Mo3N2 in P6_3/mmc by DFT (r2SCAN) => atomic volume 11.3 Å³ per atom